Calculated properties

[PBE0] sphalerite-type cadmium(II) selenide: volume of the conventional unit cell (Z = 4) = 231.2 Å³
[DFT (PBEsol)] AlN (F-43m): volume of the unit cell (8 atoms) = 83.89 Å³, volume per atom = 10.49 Å³
[DFT (PBEsol)] HfTiNb2N4 (Pmm2): cell volume V = 82.99 Å³, number of formula units Z = 1
[DFT (r2SCAN)] SiO2 (P6222): volume of the unit cell (Z = 3) = 122.8 Å³
[TM] Ga2NaLiS4 (I-4): volume of the unit cell = 338.3 Å³, number of formula units Z = 2
[r²SCAN+rVV10] AlZnPO (P1): cell volume (80 atoms) = 1222 Å³
[PET-OMAD-S (machine-learned potential)] diamond-cubic germanium (Fd-3m): unit cell volume = 182.4 Å³, number of atoms in the cell = 8
[DFT (r2SCAN)] GaIrTh (P-62m): unit cell volume = 184.9 Å³, number of atoms in the cell = 9